Calculated properties

1. monoclinic HNO₃ in P2₁/c, No. 14: r2SCAN+rVV10 shifted to the HSE06 gap photon energy at which the direct absorption coefficient reaches 1 μm⁻¹ 6.14 eV, calculated onset–gap separation (E_onset − E_gap) 0.19 eV, photon energy at which the direct absorption coefficient reaches 10 μm⁻¹ 6.50 eV, absorption coefficient at 589 nm from direct transitions 0.00 per μm, limiting efficiency of a 0.5-micrometre-thick solar cell based on the direct absorption spectrum 0.0 %